DFT results

r2SCAN with spin-orbit coupling run on Sr2Bi (I4/mmm) finished: r2SCAN+SOC band gap = 0.00 eV, topological bandgap E_g from r2SCAN = 0.00 eV
r2SCAN with spin-orbit coupling run on TeI (R-3m) finished: r2SCAN+SOC band gap = 0.08 eV, topological bandgap E_g from r2SCAN = 0.08 eV
r2SCAN with spin-orbit coupling run on Bi2SnI2 (R-3m) finished: r2SCAN+SOC band gap = 0.00 eV, topological bandgap E_g from r2SCAN = 0.00 eV
r2SCAN with spin-orbit coupling run on SnI4 (P-43m) finished: r2SCAN+SOC band gap = 0.87 eV, topological bandgap E_g from r2SCAN = 0.00 eV
r2SCAN with spin-orbit coupling run on Bi2SiTe4 (R-3m) finished: r2SCAN+SOC band gap = 0.00 eV, topological bandgap E_g from r2SCAN = 0.00 eV